First-principles data

Formula, Theory, Remark, Result
Ge0.9375Sn0.0625/Hg0.375Zn0.625S on Ge(110), HSE06 + spin-orbit coupling, this method failed a lab check: barrier for electrons, electron barrier from the first layer into the second -0.346 eV
In₀.₈₁₂₅Al₀.₁₈₇₅As₀.₃₇₅P₀.₆₂₅/InP heterojunction grown on InP(001), HSE06 + spin-orbit coupling, -, electron barrier from the first layer into the second -0.078 eV; hole barrier from the first layer into the second 0.097 eV; calculated first layer's gap 1.365 eV; calculated second layer's gap 1.384 eV